crystal	symmetry	functional	average atomic basin volume of calcium from Bader analysis [Å^3]	average atomic basin volume of magnesium from Bader analysis [Å^3]	average atomic basin volume of indium from Bader analysis [Å^3]
Ca2 In2 Mg1	C2/m, #12	r²SCAN	17.0	10.9	50.3